Calculated properties

GdCuSi (P6$_{3}$/mmc, hexagonal) was studied in PBEsol, where its net moment equals 7.07 μB/formula unit.
Within PBEsol, Y$_{2}$FeGa$_{6}$ (Fm$\bar{3}$m, cubic) is found to have a net moment of 1.57 μB/formula unit.
Within r²SCAN+U, RaLuFe4O7 (P1) is found to have a net moment of 0.00 μB/formula unit.
IrCoGe$_{2}$ (Fm$\bar{3}$m, cubic) was studied in LDA (remark: another spin order may be lower), where its net moment equals 1.25 μB/formula unit.